First-principles data

When LaLuS3 (space group Pnma) is calculated with r2SCAN, the volume of the conventional unit cell (Z = 4) is 487.6 Å³ and the volume per atom is 24.38 Å³. We ran r2SCAN on titanium(II) telluride (space group P63/mmc) and found that its volume of the unit cell is 92.68 Å³ and its number of atoms in the cell is 4. When Cd1 Hg1 Se2 (space group R3m) is calculated with LDA, the volume of the unit cell (hexagonal axes) is 333.7 Å³ and the number of atoms in the cell is 12. When ThTe2Br2 (space group C2/m) is calculated with HSE06+D3, the unit-cell volume is 662.0 Å³, the number of atoms in the cell is 20 and the volume per atom is 33.10 Å³. When Ag2 F6 Te1 (space group P-31m) is calculated with r2SCAN (remark: doubtful: it relaxed to a cell whose proportions differ from the given one's by over 8%), the unit cell volume (Z = 1) is 145.7 Å³. When B3 C1 Cr1 Y1 (space group Pbam) is calculated with PBE, the volume of the unit cell (Z = 4) is 223.9 Å³. When Ba1 O6 Pb1 Zr2 (space group Cm) is calculated with PBEsol, the volume of the conventional unit cell (20 atoms) is 290.1 Å³ and the volume per atom is 14.50 Å³. We ran r2SCAN on Ag2 Cd1 Ge1 S4 (space group Pmn21) and found that its unit cell volume is 367.8 Å³, its number of formula units Z is 2 and its volume per atom is 22.99 Å³. We ran r2SCAN on Co3 La1 Sn2 (space group P63/mmc) and found that its cell volume is 235.0 Å³ and its number of atoms in the cell is 12. We ran r2SCAN on Cu1 Hg3 Te4 (space group P-43m) and found that its unit cell volume is 258.4 Å³ and its number of formula units Z is 1. When La1 Sb2 Zn2 Zr1 (space group P-3m1) is calculated with AM05 (remark: doubtful: it relaxed to a cell whose proportions differ from the given one's by over 8%), the unit-cell volume is 134.0 Å³ and the number of formula units Z is 1. When H3 In1 O3 (space group P63/m) is calculated with PBEsol, the conventional cell volume (Z = 2) is 127.6 Å³.